First-principles data

Q: What does r²SCAN+rVV10 give for Pu4AsBr5 (space group C2/m, #12)?
A: The magnetic moment is 0.00 μB per atom.